DFT results

Task: estimate the r²SCAN result for RbBe2F5 in C2, no. 5.
Answer: phonon cutoff frequency 1050 cm^-1, maximum ωLO(Γ) 1050 cm^-1, phonon band center 385 cm^-1, Debye temperature from the mean phonon frequency 738 K, widest gap in the phonon density of states 69 cm^-1 and zero-point vibrational energy 71.5 meV/atom

Task: estimate the r2SCAN+rVV10 shifted to the HSE06 gap result for Sr2ErPaBi4 in P2/m, no. 10 (remark: 4f levels left out).
Answer: calculated absorption onset relative to the band gap 0.10 eV, direct optical absorption onset E_onset at 10 μm⁻¹ 1.06 eV, coefficient of direct absorption for 589 nm light 44 per μm and ideal solar cell efficiency η (thickness L = 0.5 μm, direct absorption) 10.3 %

Task: estimate the HSE06+SOC result for holes in YIn(PO4)2 in I-4m2, no. 119.
Answer: thermoelectric power at 900 K and a carrier density of 1e+18 cm⁻³ 855 μV/K, thermoelectric power at 900 K and a carrier density of 1e+19 cm⁻³ 657 μV/K, thermoelectric power at 900 K and a carrier density of 1e+20 cm⁻³ 459 μV/K and thermoelectric power at 900 K and a carrier density of 1e+21 cm⁻³ 267 μV/K

Task: estimate the PET-MAD-S 1.6 (machine-learned potential) result for Sr3AsClBr2 in P4/mmm, no. 123.
Answer: elastic stiffness c44 13.23 GPa, ν (Hill average) 0.237, longitudinal sound speed in the polycrystalline material 3.976 km/s, polycrystalline transverse sound velocity 2.334 km/s and θD from elastic constants 237.8 K

Task: estimate the r²SCAN result for Ti4VBi2 in I4/mcm.
Answer: total DOS at the Fermi energy calculated with SOC 0.86 per eV per atom

Task: estimate the r2SCAN+rVV10 shifted to the HSE06 gap result for Sr2ZnBr6 in P21/c.
Answer: index of refraction at 12° to the a-axis for a wavelength of 589 nm 1.94, refractive index at 589 nm for light polarized along b 1.95 and n at 589 nm along the indicatrix axis 22° from the crystallographic c axis 1.95

Q: What does r2SCAN+SOC give for Zr2Co3Ni in R-3m, no. 166?
A: The magnetic anisotropy constant K is -0.95 MJ/m³, the magnetocrystalline anisotropy (MCA) is -0.17 meV per magnetic atom and the spin magnetisation is 0.46 T.

Q: What does r²SCAN give for Ba3TiSn2O9 in P-3m1?
A: The wavenumber of the most intense Raman band is 485 cm^-1, the percentage contribution of the strongest mode to the total integrated Raman intensity is 60, the Raman efficiency of the strongest peak is 99 ×10⁻⁹ per cm per sr, the Raman efficiency summed over all modes is 170 ×10⁻⁹ per cm per sr and the average electronic dielectric constant is 4.68.

Q: What does r²SCAN give for Mo3Rh4 in Immm, no. 71?
A: The bare Drude plasma energy is 6.25 eV, the lowest of the three principal unscreened plasma energies is 4.21 eV, the lowest plasmon energy is 10.07 eV, the plasmonic FOM (−Re ε/Im ε) at 633 nm is 0.21, the total solar absorptance of an opaque surface is 29 % and the luminous transmittance T_lum for a 10 nm thin film is 9 %.

Task: estimate the r2SCAN+rVV10 result for P63/mmc Mo2GaC(0001) on Pnma Cs2S(100).
Answer: closest atomic contact across the interface 3.31 Å and interface dipole (ID) 2.35 eV

Task: estimate the GGA-PBEsol result for Ni6Ag2SnPb11 in Pm, no. 6.
Answer: heat of formation 0.08 eV/atom

Task: estimate the r²SCAN result for BaMg2Au2Sn2 in R-3m, no. 166.
Answer: orbital-resolved DOS at EF for Ba 5d (eV⁻¹ per Ba atom) 0.51, orbital-resolved DOS at EF for Au 5d (eV⁻¹ per Au atom) 0.047, orbital-resolved DOS at EF for Sn 5s (eV⁻¹ per Sn atom) 0.012 and orbital-resolved DOS at EF for Sn 5p (eV⁻¹ per Sn atom) 0.34

Task: estimate the r2SCAN+rVV10 and r2SCAN result for barium ditelluride (BaTe2) in I4/mcm, no. 140.
Answer: ⟨ħω_LO⟩ 15 meV

Q: What does r2SCAN+rVV10 give for C10H16Li4N2O10 in P-1, no. 2?
A: The shear modulus is 11.8 GPa, the E is 29.6 GPa, the Poisson's ratio σ is 0.25, the ρ is 1.67 g/cm^3, the bulk modulus of elasticity is 13.0 GPa and the universal elastic anisotropy index is 4.0.

Task: estimate the r²SCAN result for AgZnGa2 in Pmna, no. 53.
Answer: Im ε_inter at ħω = 3 eV 10 and Im ε_inter at ħω = 5 eV 2.7

Q: What does r2SCAN+rVV10 shifted to the HSE06 gap give for K3NdBi2Se6 in C2/m, no. 12?
A: The long-wavelength index of refraction is 2.71, the ion-clamped dielectric constant is 7.36, the 589 nm refractive index is 3.04, the Δn (long-wavelength limit) is 0.248, the birefringence at a wavelength of 589 nm is 0.390 and the direct optical absorption onset E_onset at 1 μm⁻¹ is 2.98 eV.

Task: estimate the r²SCAN result for Y2Pt2Zn15 in R-3m.
Answer: bulk modulus 105 GPa

Q: What does r2SCAN+SOC give for holes in scandium niobate (ScNbO4) in C2/m, no. 12 (remark: The holes are so heavy that they may hop rather than move in bands, which the calculation assumes)?
A: The thermoelectric power at 900 K and a carrier density of 1e+18 cm⁻³ is 888 μV/K, the thermoelectric power at 900 K and a carrier density of 1e+19 cm⁻³ is 690 μV/K, the thermoelectric power at 900 K and a carrier density of 1e+20 cm⁻³ is 491 μV/K and the thermoelectric power at 900 K and a carrier density of 1e+21 cm⁻³ is 292 μV/K.

Q: What does r2SCAN+U give for SrNbV2O8 in P-3m1, no. 164 (remark: metallic, and in good metals electrons carry most of the heat)?
A: The K/μ is 2.64, the longitudinal sound velocity vL is 5.57 km/s, the transverse sound velocity is 2.79 km/s, the Debye sound velocity vD is 3.13 km/s, the Debye characteristic temperature is 377 K and the minimum lattice contribution to the thermal conductivity is 1.0 W/(m·K).

Q: What does r²SCAN give for K2SnHfTe2Se2 in P2/m, no. 10 (remark: doubtful: the gap is so narrow that the bands may be inverted)?
A: The mh* (harmonic average over directions) is 0.260 m_e.

Task: estimate the r²SCAN result for LaMg3P3 in P63/mmc.
Answer: K/μ 1.63, longitudinal sound velocity vL 6.19 km/s, transverse sound velocity 3.60 km/s, Debye sound velocity vD 3.99 km/s, Debye characteristic temperature 414 K and minimum lattice contribution to the thermal conductivity 0.91 W/(m·K)

Q: What does r2SCAN+rVV10 give for C10H20N4O6 in P21/c?
A: The heat of formation is -0.46 eV/atom.

Task: estimate the r2SCAN+U result for hexagonal FeInO3 in P6_3/mmc, no. 194 (300 K).
Answer: phonon frequency at which cumulative κ_lat reaches 50% of the total 75 cm^-1 and phonon frequency at which cumulative κ_lat reaches 90% of the total 219 cm^-1

Q: What does r2SCAN+SOC give for AgIn2SbTe2 in Cmc2_1, no. 36 (remark: The undoped crystal's own electrons and holes change the coefficient by 10 μV/K or more up to 10¹⁸ per cm³ at 300 K, up to 10¹⁹ at 600 K and up to 10²⁰ at 900 K, and the second set's often at heavier doping and lower temperature too. Those values, of which some even have their sign reversed, hang on the gap, and on giving electrons and holes the same relaxation time. r2SCAN usually makes a gap too narrow. HSE06 gives these bands a gap of 0.35 eV)?
A: The thermoelectric power of the undoped crystal parallel to the c axis at 300 K is -126 μV/K, the thermoelectric power of the undoped crystal parallel to the c axis at 600 K is -72 μV/K and the thermoelectric power of the undoped crystal parallel to the c axis at 900 K is -46 μV/K.

Task: estimate the r²SCAN result for Ba2YZrO6 in C2/m, no. 12.
Answer: heat of formation -3.28 eV/atom

Q: What does GGA-PBEsol give for Pb2AlNbO6 in I4/m, no. 87?
A: The lowest q = 0 optical phonon frequency ν_opt (minus sign if imaginary) is 24.00 cm^-1, the mean electronic dielectric constant ε∞ is 6.862, the direction-averaged n(0) is 2.619 and the linear birefringence (e-ray index minus o-ray index) is 0.000.

Task: estimate the r²SCAN result for TiAu4Zn5 in P4/mmm, no. 123.
Answer: optical absorption per unit volume of a small spherical particle in water between 400 and 700 nm 16 μm²/μm³ and optical absorption per unit volume of a small spherical particle in water between 700 and 1350 nm 3.5 μm²/μm³

Task: estimate the r2SCAN+U+rVV10 shifted to the HSE06 gap result for RaFeBr4 in I4_122, no. 98.
Answer: direct optical absorption onset E_onset at 1 μm⁻¹ 3.89 eV, calculated absorption onset relative to the band gap 0.36 eV, direct optical absorption onset E_onset at 10 μm⁻¹ 4.83 eV, coefficient of direct absorption for 589 nm light 0.00 per μm and ideal solar cell efficiency η (thickness L = 0.5 μm, direct absorption) 0.2 %

Q: What does r2SCAN+U give for Y3NiO6 in P2_1/c, no. 14?
A: The heat of formation is -3.18 eV/atom.

Experiment gives LaNbO4 (C2/c) a refractive index of 2.087 (at 589 nm, least principal value).
Q: What does HSE give for fergusonite lanthanum niobate in C2/c, no. 15?
A: The ion-clamped dielectric constant is 4.16, the refraction index is 2.04, the birefringence δ is 0.084, the sub-bandgap reflectance is 0.117 and the clamped-ion polarisability is 10.3 Å³ per formula unit.

Task: estimate the r²SCAN result for Ta4Nb4V in I4/mmm, no. 139.
Answer: (ρλ)_max (worst transport axis) 11.7 ×10⁻¹⁶ Ω m²

Q: What does r2SCAN+SOC give for yttrium monocarbide (YC) in F-43m, no. 216?
A: The N(E) within ~0.2 eV of EF is 1.037 states/eV per atom, the mean Fermi speed is 3.525 10⁵ m/s and the energy per atom referenced to the Cmcm structure is 430.5 meV/atom.